GaCo3Tb3 (No. 63)
functional: r²SCAN
field gradient Vzz (Ga): 6.98 ×10²¹ V/m²
field gradient's asymmetry (Ga): 0.76
quadrupole coupling size (Ga): 28.9 MHz
highest NQR line (Ga): 15.8 MHz